First-principles data

With PET-MAD-S 1.6 (machine-learned potential), we obtain for K4HClBr2 (No. 10) a lowest optical phonon at the zone centre (negative if imaginary) of 49.75 cm⁻¹.
Calculations on SrCuP (No. 194) with r²SCAN yield an absorption of a small sphere in water (400 to 700 nm) of 9.5 μm²/μm³ and an absorption of a small sphere in water (700 to 1350 nm) of 0.12 μm²/μm³.
With r²SCAN, we obtain for YSc2O4 (Cmcm) an elastic constant (C11) of 345 GPa, an elastic constant (C12) of 120 GPa, an elastic constant (C13) of 105 GPa, an elastic constant (C22) of 307 GPa, an elastic constant (C23) of 126 GPa and an elastic constant (C33) of 301 GPa.
With HSE, we obtain for a bismuth atom occupying a hafnium lattice site in Co2HfSi2 (No. 139) (site fraction 1/5) a density of states within about 0.4 eV of the Fermi level of 0.297 states/eV per atom.
Calculations on Cs3RbTe4 (Pm) with r²SCAN yield a mean electronic relative permittivity of 4.831 and a long-wavelength refractive index (mean over directions) of 2.198.
Calculations on Ba3Al4O9 (No. 2) with r²SCAN yield a rms displacement along one axis at 298 K (Ba) of 0.093 Å, a rms displacement along one axis at 298 K (Al) of 0.078 Å and a rms displacement along one axis at 298 K (O) of 0.101 Å.
Calculations on Mg14NiVO16 (No. 123) with r2SCAN+U yield a largest spin moment within a sphere of 2.19 μB.
With r2SCAN+rVV10, we obtain for Na2Pb3ThSe6 (No. 12) a distance to the next valence band of 0.31 eV.